Computed values

formula, space group, functional, result
B1 lead sulfide, -, HSEsol, unit-cell volume (Z = 4) 204.8 Å³
KAlTe2, "I-42d, #122", r2SCAN, unit-cell volume (Z = 4) 581.6 Å³
WMoCo2, Cmmm, vdW-DF2, unit-cell volume (8 atoms) 111.2 Å³
Ba8Zn3Cd, "C2/m, #12", PBEsol, unit-cell volume 983.0 Å³; number of formula units Z 2
TaVSi2As2, P4mm, PBEsol, unit-cell volume 89.47 Å³; number of atoms in the cell 6
Ra2YbPuO6, "Fm-3m, #225", r2SCAN+U, unit-cell volume 662.4 Å³; number of formula units Z 4; volume per atom 16.56 Å³
Mn24Ru5, "C2, #5", r2SCAN, unit-cell volume 794.0 Å³; number of formula units Z 2
W2NbS5Te, "P3m1, #156", rVV10, unit-cell volume (Z = 1) 181.4 Å³
HfNbSeSTe2, "P1, #1", rVV10, unit-cell volume 315.0 Å³; number of formula units Z 2
MnCrB2, Amm2, PET-OMat-S (machine-learned potential), unit-cell volume (8 atoms) 66.67 Å³
Ba6SbB3S12, "P21/c, #14", r2SCAN+D3, unit-cell volume (Z = 4) 2240 Å³
vanadium oxydifluoride (VOF2), "Cc, #9", r2SCAN+U, unit-cell volume (16 atoms) 201.1 Å³